r2SCAN meta-GGA predicts that PtGe4 (Ccce) has a volume of the conventional unit cell of 355.8 Å³, a number of formula units Z of 4 and a volume per atom of 17.79 Å³.
optB86b-vdW predicts that LiGdF4 (I41/a) has a conventional cell volume of 300.0 Å³ and a number of atoms in the cell of 24.